Li3Ga (space group Fm-3m) by GGA-PBEsol → unit cell volume (16 atoms) 248.9 Å³, volume per atom 15.56 Å³